{"formula": "tetragonal RhMn2S4", "sg": "P4122", "xc": "r2SCAN", "mean Mn Bader volume [Å^3]": 12.0, "mean Rh Bader volume [Å^3]": 14.0, "mean S Bader volume [Å^3]": 22.5}
{"formula": "monoclinic BiGa2Sc8", "sg": "C2/m", "xc": "r2SCAN", "mean Sc Bader volume [Å^3]": 17.0, "mean Ga Bader volume [Å^3]": 33.1, "mean Bi Bader volume [Å^3]": 41.7}